DFT results

crystal  symmetry  theory  remark  result
BiAlS3 (bismuth aluminum sulfide)  Ama2  r²SCAN+rVV10  -  avg. Bader charge (Bi) 1.39 e; avg. Bader charge (Al) 2.33 e; avg. Bader charge (S) -1.24 e
BaCa3Te4  P4/mmm  vdW-DF-cx  doubtful: it includes the strain energy of another functional's geometry  E_form -1.68 eV atom⁻¹